First-principles data

Crystal, Symmetry, System, Theory, Remark, Result
tetragonal Pb2SeTe, P4/nmm, (001) in-plane biaxial strain of +2.4%, HISS, without LO-TO splitting, highest zone-center phonon 132 cm-1
orthorhombic Ti5Rh6Au, Immm, -, r2SCAN, -, "electrons per atom (filled shells, Ti 3d) 2.7; band centre from the Fermi level (filled shells, Ti 3d) -2.81 eV; electrons per atom (filled shells, Rh 4d) 8.3; band centre from the Fermi level (filled shells, Rh 4d) -3.29 eV; electrons per atom (filled shells, Au 5d) 9.6; band centre from the Fermi level (filled shells, Au 5d) -5.34 eV"
full-Heusler Co2TiSi, -, -, the RPA on formation and cohesion (on r2SCAN's orbitals), -, cohesive energy by the RPA 4.92 eV per atom
triclinic Ac2NiNpO8, P-1, -, r2SCAN+U, -, field gradient Vzz (Ni) -10.4 ×10²¹ V/m²; field gradient's asymmetry (Ni) 0.46; quadrupole coupling size (Ni) 40.7 MHz; highest NQR line (Ni) 21.1 MHz; field gradient Vzz (Ac) 31.2 ×10²¹ V/m²; field gradient's asymmetry (Ac) 0.84
orthorhombic RuPdGaAl, Pmmm, "substitutional Hg on the Ga site, 1 of 8 replaced", MACE-MPA-0 (machine-learned potential), -, substitution energy 2.01 eV
PbFCl-type PrOCl, P4/nmm, -, r2SCAN shifted to the HSE06 gap, -, refractive index at long wavelengths 1.99; electronic permittivity 3.94; refractive index at 589 nm 2.02; birefringence at long wavelengths 0.037; birefringence at 589 nm 0.040; Abbe number 42
monoclinic Ta2Mo2C3, C2/m, -, r2SCAN, "metallic, and in good metals electrons carry most of the heat", electronic thermal conductivity by Wiedemann Franz at 300 K 16 W/(m K); bulk over shear modulus 1.74; longitudinal sound speed 6.12 km/s; transverse sound speed 3.49 km/s; mean sound speed 3.88 km/s; Debye temperature 506 K; minimum lattice thermal conductivity 1.4 W/(m K)
CrCoGa2, Fm-3m, -, r2SCAN, -, shear modulus 56 GPa; Young's modulus 146 GPa
γ-C2S, -, self-trapped hole polaron, r2SCAN, -, trapping energy 0.75 eV; level above valence band 2.14 eV; distortion energy 1.39 eV; hopping barrier 0.38 eV
orthorhombic RbTaWO6, Ima2, -, r2SCAN, -, mean Bader charge (Rb) 0.92 e; mean Bader charge (Ta) 3.07 e; mean Bader charge (W) 3.16 e; mean Bader charge (O) -1.19 e
B2 VRu, Pm-3m, "+2.4% uniaxial strain along [111], other dimensions held", LDA, -, "density of states within about 0.2 eV of the Fermi level 1.671 states/eV per atom; mean Fermi velocity 2.989 10⁵ m/s; energy relative to the unstrained cell 9.812 meV/atom; uniaxial stress, positive in tension 9.607 GPa"
tetragonal Hf2Nb2Zn, I4/mmm, -, r2SCAN, -, resistivity rise at 300 K 0.35 % per K; resistivity at 77 K 6.3 μΩ cm; resistivity of 8nm wire along best of three axes at 300 K 34 μΩ cm; current weighted mean free path at 300 K 2.5 nm; Drude lifetime at 300 K 5.0 fs; electronic thermal conductivity by Wiedemann Franz at 300 K 20 W/(m K)
titania-II, -, (111)-oriented surface, r2SCAN, -, adsorption energy of whole H2 in r2SCAN -0.16 eV
cubic LaYIr4, F-43m, -, r2SCAN, -, absorption of a small sphere in water (400 to 700 nm) 12 μm²/μm³; absorption of a small sphere in water (700 to 1350 nm) 2.7 μm²/μm³
BaNi, P63/mmc, -, MACE-MPA-0 (machine-learned potential), -, lowest optical phonon at the zone centre (negative if imaginary) 38.22 cm⁻¹
tetragonal Mn6GaGe, P4/mmm, "(100) in-plane biaxial strain of +2%, no out-of-plane cell relaxation", HSE06, -, "density of states within about 0.2 eV of the Fermi level 0.346 states/eV per atom; spin polarisation near the Fermi level 14.94 %; largest spin moment on one atom 4.574 μB; energy relative to the unstrained cell 6.547 meV/atom; mean in-plane stress, positive in tension 3.003 GPa"